| Formula | Symmetry | Method | Result |
|---|---|---|---|
| Li₂AlF₆ | P3̄m1, No. 164 | GGA-PBEsol | conventional cell volume 158.7 Å³; number of atoms in the cell 9; volume per atom 17.63 Å³ |
| Nb₆Ga₂C | I4/mmm, No. 139 | GGA-PBEsol | conventional cell volume 286.2 Å³; number of atoms in the cell 18 |
| Ag₄Cu₅O₁₀ | P1̄, No. 2 | r²SCAN | conventional cell volume 231.8 Å³; number of atoms in the cell 19 |
| β-brass (CuZn) | - | WC | conventional cell volume (Z = 1) 24.81 Å³ |